First-principles data

r2SCAN+rVV10 predicts that KSe2Br4 in No. 1 has an energy above hull of 70 meV/atom, a cohesive energy of 2.36 eV/atom and a density of 3.64 g/cm³.
Experiment gives Zn2P2O7 (α, C2/c) a density of 4.13 g/cm³ (single crystal, X-ray density, X-ray diffraction). r²SCAN predicts that α-Zn2P2O7 has an energy above hull of 0.0 meV/atom, a cohesive energy of 4.88 eV/atom and a density of 4.16 g/cm³.
r2SCAN+U predicts that Bi4Al7CrO18 in No. 3 has an energy above hull of 0.0 meV/atom, a density of 6.24 g/cm³ and a formation energy with spin-orbit coupling of -2.604 eV/atom.
r2SCAN+rVV10 predicts that C12H20N12Na2NiO18 in No. 2 has an energy above hull of 21 meV/atom, a cohesive energy of 4.80 eV/atom and a density of 2.07 g/cm³.
r2SCAN+rVV10 predicts that Rb3TeF in Pm-3m has an energy above hull of 0.0 meV/atom, a cohesive energy of 3.12 eV/atom, a density of 4.09 g/cm³ and a formation energy with spin-orbit coupling of -1.939 eV/atom.
r²SCAN predicts that Cs3Tl(SeO3)2 in No. 164 has an energy above hull of 3 meV/atom, a cohesive energy of 3.61 eV/atom, a density of 4.96 g/cm³ and a formation energy with spin-orbit coupling of -1.403 eV/atom.
r2SCAN+U gives O3-NaCrO2 in R-3m an energy above hull of 0.0 meV/atom and a density of 4.37 g/cm³.
r2SCAN+rVV10 gives Rb2LiUS4 in P2/m an energy above hull of 31 meV/atom, a cohesive energy of 4.27 eV/atom, a density of 4.36 g/cm³ and a formation energy with spin-orbit coupling of -1.579 eV/atom.
r2SCAN+rVV10 gives Ba7As4O in No. 12 an energy above hull of 72 meV/atom, a cohesive energy of 4.10 eV/atom and a density of 4.90 g/cm³.
r²SCAN gives Y3NCl6 in No. 2 an energy above hull of 3 meV/atom, a cohesive energy of 5.02 eV/atom and a density of 3.46 g/cm³.
r²SCAN predicts that Li3ScTi2S6 in No. 2 has an energy above hull of 21 meV/atom, a cohesive energy of 4.73 eV/atom and a density of 2.91 g/cm³.
r2SCAN+rVV10 predicts that Cd(O2)Cl2 in No. 12 has an energy above hull of 6 meV/atom, a cohesive energy of 2.81 eV/atom and a density of 3.34 g/cm³.
r2SCAN+rVV10 predicts that C19H14N2O2 in No. 2 has an energy above hull of 234 meV/atom, a cohesive energy of 5.31 eV/atom and a density of 1.37 g/cm³.
r2SCAN+rVV10 predicts that Cs2NaCl3 in Cmcm has an energy above hull of 50 meV/atom, a cohesive energy of 3.33 eV/atom and a density of 3.25 g/cm³.
r²SCAN gives KCa2IO6 in No. 31 an energy above hull of 0.0 meV/atom, a cohesive energy of 4.28 eV/atom, a density of 3.89 g/cm³ and a formation energy with spin-orbit coupling of -1.939 eV/atom.
r²SCAN gives K4Ru2OF10 in No. 139 an energy above hull of 21 meV/atom, a cohesive energy of 4.12 eV/atom and a density of 3.38 g/cm³.